La4Ir (space group Cmce); DFT (r2SCAN); La 5d partial density of states at the Fermi level per eV per La atom: 0.96; La 4f partial density of states at the Fermi level per eV per La atom: 0.10; Ir 5d partial density of states at the Fermi level per eV per Ir atom: 0.15
TiAuGa (space group P63/mmc, no. 194); DFT (r2SCAN); Ti 3d partial density of states at the Fermi level per eV per Ti atom: 1.24; Au 5d partial density of states at the Fermi level per eV per Au atom: 0.11; Ga 4s partial density of states at the Fermi level per eV per Ga atom: 0.008; Ga 4p partial density of states at the Fermi level per eV per Ga atom: 0.18
BaSr2Au2 (space group P21/m); DFT (r2SCAN); Ba 5d partial density of states at the Fermi level per eV per Ba atom: 0.83; Sr 4d partial density of states at the Fermi level per eV per Sr atom: 0.68; Au 5d partial density of states at the Fermi level per eV per Au atom: 0.029
HfBi2 (space group I4/mcm); r2SCAN+rVV10; Hf 5d partial density of states at the Fermi level per eV per Hf atom: 0.28; Bi 6s partial density of states at the Fermi level per eV per Bi atom: 0.023; Bi 6p partial density of states at the Fermi level per eV per Bi atom: 0.20
Ta4Rh2N (space group Fd-3m, no. 227); DFT (r2SCAN); Ta 5d partial density of states at the Fermi level per eV per Ta atom: 0.71; Rh 4d partial density of states at the Fermi level per eV per Rh atom: 0.58; N 2p partial density of states at the Fermi level per eV per N atom: 0.054
YIr4In (space group F-43m, no. 216); DFT (r2SCAN); Y 4d partial density of states at the Fermi level per eV per Y atom: 0.45; Ir 5d partial density of states at the Fermi level per eV per Ir atom: 1.20; In 5s partial density of states at the Fermi level per eV per In atom: 0.15; In 5p partial density of states at the Fermi level per eV per In atom: 0.14
CoNi3Ga4 (space group I4/mmm, no. 139); DFT (r2SCAN); Co 3d partial density of states at the Fermi level per eV per Co atom: 0.39; Ni 3d partial density of states at the Fermi level per eV per Ni atom: 0.37; Ga 4s partial density of states at the Fermi level per eV per Ga atom: 0.030; Ga 4p partial density of states at the Fermi level per eV per Ga atom: 0.17
Sm3Co6Sn5 (space group Immm, no. 71); DFT (r2SCAN); Sm 5d partial density of states at the Fermi level per eV per Sm atom: 0.60; Co 3d partial density of states at the Fermi level per eV per Co atom: 0.87; Sn 5s partial density of states at the Fermi level per eV per Sn atom: 0.029; Sn 5p partial density of states at the Fermi level per eV per Sn atom: 0.30
tetragonal BaNi2As2; DFT (r2SCAN); Ba 5d partial density of states at the Fermi level per eV per Ba atom: 0.53; Ni 3d partial density of states at the Fermi level per eV per Ni atom: 0.82; As 4s partial density of states at the Fermi level per eV per As atom: 0.030; As 4p partial density of states at the Fermi level per eV per As atom: 0.54
CrRh2O6 (space group P42/mnm); DFT (r2SCAN); Cr 3d partial density of states at the Fermi level per eV per Cr atom: 0.23; Rh 4d partial density of states at the Fermi level per eV per Rh atom: 0.42; O 2p partial density of states at the Fermi level per eV per O atom: 0.17
MgRh2Ga2 (space group P4/mbm); DFT (r2SCAN); Rh 4d partial density of states at the Fermi level per eV per Rh atom: 0.35; Ga 4s partial density of states at the Fermi level per eV per Ga atom: 0.022; Ga 4p partial density of states at the Fermi level per eV per Ga atom: 0.23
MgIn2Sn5 (space group Imm2); DFT (r2SCAN); In 5s partial density of states at the Fermi level per eV per In atom: 0.16; In 5p partial density of states at the Fermi level per eV per In atom: 0.30; Sn 5s partial density of states at the Fermi level per eV per Sn atom: 0.083; Sn 5p partial density of states at the Fermi level per eV per Sn atom: 0.45